Calculated properties

Li2HgGeSe4 (I-42m, tetragonal) | r2SCAN with spin–orbit coupling | valence split off energy: 0.36 eV | valence spin splitting: 5 meV | valence spin splitting coefficient α: 0.24 eV Å | conduction spin splitting: 0.00 meV
Cs3Y2ScS6 (C2/m) | r2SCAN with spin–orbit coupling | valence split off energy: 0.11 eV | valence spin splitting: 0.00 meV | valence spin splitting coefficient α: 0.00 eV Å | conduction spin splitting: 0.00 meV | conduction spin splitting coefficient α: 0.00 eV Å
BaLaAgSeS2 (Cmcm, orthorhombic) | r2SCAN with spin–orbit coupling | valence split off energy: 0.13 eV | valence spin splitting: 0.00 meV | valence spin splitting coefficient α: 0.00 eV Å | conduction spin splitting: 0.00 meV | conduction spin splitting coefficient α: 0.00 eV Å
cubic antiperovskite Ca3SiO | r2SCAN with spin–orbit coupling | valence split off energy: 0.030 eV | valence spin splitting: 0.00 meV | valence spin splitting coefficient α: 0.00 eV Å | conduction spin splitting: 0.00 meV | conduction spin splitting coefficient α: 0.00 eV Å